N on O's site in Ba2SrTeO6 [R-3] was studied in hybrid DFT (HSE06), where its charge-state transition level (2+/0) referenced to the VBM equals 1.53 eV, its charge-state transition level (2+/0) under the CBM equals 3.75 eV, its acceptor ionization energy (0/-) equals 2.40 eV and its charge-state transition level (0/-) under the CBM equals 2.88 eV. BeCdZn2S4 (beryllium cadmium zinc sulfide) [Cm] was studied in hybrid DFT (HSE06), where its ΔH_f equals -0.90 eV atom⁻¹.